Simulation summary

In3Ag2Co2Sb3 (P3m1, no. 156), under uniaxial strain of -3.6% in the [1-100] direction, other dimensions fixed by HSE06 -> average DOS within approximately ±0.2 eV of the Fermi level 0.357 states/eV per atom, energy difference ΔE with respect to the unstrained lattice 9.566 meV atom⁻¹, tension-positive uniaxial stress -4.299 GPa
Li3MnSb4O12 (P1, no. 1) by r2SCAN+U -> oxygen 2p occupation number per atom 5.0, EF-referenced center of mass of the occupied O 2p partial DOS -5.57 eV
MgFe(SeO4)2 (I-4m2, no. 119) by r2SCAN+U and HSE06 -> highest longitudinal piezoelectric constant e 0.21 C/m², largest longitudinal piezoelectric modulus d 3.5 pC/N, largest shear piezoelectric strain coefficient 8.5 pC/N, hydrostatic charge coefficient dh (absolute value) 0.0 pC/N, piezoelectric voltage constant g33 maximized over crystal orientation 36.5 mV m/N, largest squared electromechanical coupling coefficient for thickness vibration 0.3 %
BeCdGe2As4 (I-4), neutral Ge-on-As antisite, 32-atom cell by PBEsol -> theoretical HOMO-LUMO energy gap ΔEHL 0.000 eV